{"compound": "tetragonal Mg₂SnSiN₄", "space_group": "I4̄2m", "system": "T/K = 600", "method": "r²SCAN", "frequency below which heat is carried in 100 nm grains (50%) [cm-1]": 131, "frequency below which heat is carried in 100 nm grains (90%) [cm-1]": 348}
{"compound": "perovskite CaZrS3", "space_group": "Pnma", "system": "at 300 K", "method": "r²SCAN", "frequency below which heat is carried in 100 nm grains (50%) [cm-1]": 60, "frequency below which heat is carried in 100 nm grains (90%) [cm-1]": 170}
{"compound": "rhombohedral palladium platinum sulfide (PdPt₄S₈)", "space_group": "R3̄m", "system": "T/K = 600", "method": "r²SCAN", "frequency below which heat is carried in 100 nm grains (50%) [cm-1]": 55, "frequency below which heat is carried in 100 nm grains (90%) [cm-1]": 210}
{"compound": "monoclinic CaScAlSiO₆", "space_group": "P2₁/c", "system": "T/K = 300", "method": "r²SCAN", "frequency below which heat is carried in 100 nm grains (50%) [cm-1]": 104, "frequency below which heat is carried in 100 nm grains (90%) [cm-1]": 281}
{"compound": "tetragonal rubidium calcium arsenide (RbCaAs)", "space_group": "P4/nmm", "system": "T/K = 300", "method": "r2SCAN+rVV10", "frequency below which heat is carried in 100 nm grains (50%) [cm-1]": 74, "frequency below which heat is carried in 100 nm grains (90%) [cm-1]": 205}
{"compound": "K2Mg(H2P2O7)2·2H2O", "space_group": "P-1", "system": "at 300 K", "method": "r²SCAN", "frequency below which heat is carried in 100 nm grains (50%) [cm-1]": 46}
{"compound": "Y2Be2GeO7", "space_group": "P-421m", "system": "at 300 K", "method": "r²SCAN", "frequency below which heat is carried in 100 nm grains (50%) [cm-1]": 83, "frequency below which heat is carried in 100 nm grains (90%) [cm-1]": 291}
{"compound": "orthorhombic vanadium dioxyfluoride", "space_group": "Pnma", "system": "T/K = 300", "method": "r2SCAN+rVV10", "frequency below which heat is carried in 100 nm grains (50%) [cm-1]": 100, "frequency below which heat is carried in 100 nm grains (90%) [cm-1]": 515}